Calculated properties

r²SCAN+rVV10 predicts that amorphous In50Zn50 oxide (remark: a learned potential made the glass) has a mass density (ρ) of 6.39 g/cm3. r²SCAN+rVV10 shifted to the HSE06 gap predicts that C10H14ClMnN5O5 [#2] has a calculated absorption threshold measured from the band-gap energy of 0.01 eV, a direct absorption onset at α = 10 μm⁻¹ of 3.51 eV, an optical absorption coefficient for vertical transitions at a wavelength of 589 nm of 0.00 per μm and a maximum theoretical PV efficiency for a 0.5-micrometer-thick absorber (direct absorption only) of 8.5 %. r2SCAN gives Sc6Si2PSe3 [#12] a mean atomic volume of 20.3 A^3/atom. r2SCAN gives LiHfF5 [#15] an electron effective mass along [001] of 1.1 mₑ.